Simulation summary

CoSn(BO3)2 (R-3) (at 300 K) was studied in r²SCAN+U, where its lattice thermal conductivity equals 15 W/(m K), its isotopically pure lattice thermal conductivity equals 16 W/(m K), its lattice thermal conductivity in 100 nm grains equals 8.8 W/(m K), its lattice thermal diffusivity equals 5.7 mm²/s, its isochoric heat capacity equals 2.67 MJ/(m³ K) and its heat capacity weighted anharmonic linewidth percent of frequency equals 0.92.

Ba2CaP2 (#14) (T = 300 K) was studied in r²SCAN+rVV10, where its lattice thermal conductivity (a) equals 0.93 W/(m K), its lattice thermal conductivity (b) equals 1.1 W/(m K) and its lattice thermal conductivity (c) equals 1.1 W/(m K).

AgCd2GaSe2S2 (#8) (T = 300 K) was studied in r²SCAN+rVV10, where its lattice thermal conductivity equals 0.97 W/(m K), its isotopically pure lattice thermal conductivity equals 0.98 W/(m K), its lattice thermal conductivity in 100 nm grains equals 0.77 W/(m K), its lattice thermal diffusivity equals 0.62 mm²/s, its isochoric heat capacity equals 1.58 MJ/(m³ K) and its heat capacity weighted anharmonic linewidth percent of frequency equals 4.2.

BiInTeO6 (P-31c) (at 300 K) was studied in r2SCAN, where its lattice thermal conductivity (a) equals 4.4 W/(m K), its lattice thermal conductivity (b) equals 4.4 W/(m K) and its lattice thermal conductivity (c) equals 3.7 W/(m K).

Within r2SCAN, GaCr3TiSe8 (R3m) (at 600 K) is found to have a lattice thermal conductivity (a) of 4.1 W/(m K), a lattice thermal conductivity (b) of 4.1 W/(m K) and a lattice thermal conductivity (c) of 3.7 W/(m K).

Within r²SCAN+U, HoMnO3 (Pnma) (at 600 K) is found to have a lattice thermal conductivity (a) of 2.5 W/(m K), a lattice thermal conductivity (b) of 3.3 W/(m K) and a lattice thermal conductivity (c) of 2.8 W/(m K).

Tm(SeO3)Cl (#62) (T = 600 K) was studied in r2SCAN, where its lattice thermal conductivity equals 1.3 W/(m K), its isotopically pure lattice thermal conductivity equals 1.3 W/(m K), its lattice thermal conductivity in 100 nm grains equals 1.1 W/(m K), its lattice thermal diffusivity equals 0.59 mm²/s, its isochoric heat capacity equals 2.17 MJ/(m³ K) and its heat capacity weighted anharmonic linewidth percent of frequency equals 6.3.

Within r2SCAN, Rb2CaCd2O4 (#12) (T = 300 K) is found to have a lattice thermal conductivity of 2.8 W/(m K), an isotopically pure lattice thermal conductivity of 2.8 W/(m K), a lattice thermal conductivity in 100 nm grains of 2.1 W/(m K), a lattice thermal diffusivity of 1.4 mm²/s, an isochoric heat capacity of 1.96 MJ/(m³ K) and a heat capacity weighted anharmonic linewidth percent of frequency of 3.1.

MgZnNiTi3O9 (#143) (T = 600 K) was studied in r²SCAN+U, where its lattice thermal conductivity (a) equals 3.2 W/(m K), its lattice thermal conductivity (b) equals 3.2 W/(m K) and its lattice thermal conductivity (c) equals 3.4 W/(m K).

NaCdPO4 (Pnma) (at 600 K) was studied in r2SCAN, where its lattice thermal conductivity equals 1.5 W/(m K), its isotopically pure lattice thermal conductivity equals 1.6 W/(m K), its lattice thermal conductivity in 100 nm grains equals 1.4 W/(m K), its lattice thermal diffusivity equals 0.53 mm²/s, its isochoric heat capacity equals 2.90 MJ/(m³ K) and its heat capacity weighted anharmonic linewidth percent of frequency equals 7.4.

Within r2SCAN, NaTbS2 (#166) (T = 600 K) is found to have a lattice thermal conductivity (a) of 2.4 W/(m K), a lattice thermal conductivity (b) of 2.4 W/(m K) and a lattice thermal conductivity (c) of 1.0 W/(m K).

Within r2SCAN, Ba2CaCu2ZnO6 (#123) (T = 300 K) is found to have a lattice thermal conductivity (a) of 4.3 W/(m K), a lattice thermal conductivity (b) of 4.3 W/(m K) and a lattice thermal conductivity (c) of 1.9 W/(m K).

BaPtRuO6 (#149) (T = 600 K) was studied in r2SCAN (remark: metallic, and in good metals electrons carry most of the heat; the lattice part leaves out scattering by electrons, so may be too high), where its lattice thermal conductivity (a) equals 3.1 W/(m K), its lattice thermal conductivity (b) equals 3.1 W/(m K) and its lattice thermal conductivity (c) equals 1.3 W/(m K).

When GaAs0.5P0.5 (alloy, F-43m) is measured, the thermal conductivity is 0.14 W/(cm K) (polycrystal, 273 K, Te-, Se- or Si-doped, n = 2-4e18 cm-3). Within r2SCAN, CuPt-ordered GaAs0.5P0.5 (T = 300 K) is found to have a lattice thermal conductivity of 42 W/(m K), an isotopically pure lattice thermal conductivity of 43 W/(m K), a lattice thermal conductivity in 100 nm grains of 14 W/(m K), a lattice thermal diffusivity of 24 mm²/s, an isochoric heat capacity of 1.74 MJ/(m³ K) and a heat capacity weighted anharmonic linewidth percent of frequency of 0.56.

Within r2SCAN, CeTi2O6 (C2/c) (at 300 K) is found to have a lattice thermal conductivity (a) of 2.5 W/(m K), a lattice thermal conductivity (b) of 2.8 W/(m K) and a lattice thermal conductivity (c) of 4.1 W/(m K).

Within r²SCAN+rVV10, Mg2P2Se6 (#148) (T = 300 K) is found to have a lattice thermal conductivity of 4.8 W/(m K), an isotopically pure lattice thermal conductivity of 4.9 W/(m K), a lattice thermal conductivity in 100 nm grains of 3.0 W/(m K), a lattice thermal diffusivity of 3.1 mm²/s, an isochoric heat capacity of 1.57 MJ/(m³ K) and a heat capacity weighted anharmonic linewidth percent of frequency of 1.6.